C₁₃H₁₀ClNO₃S in P1̄, no. 2; r²SCAN+rVV10; single-crystal elastic constant C45: -1.2 GPa; single-crystal elastic constant C46: -1.0 GPa; single-crystal elastic constant C56: -0.6 GPa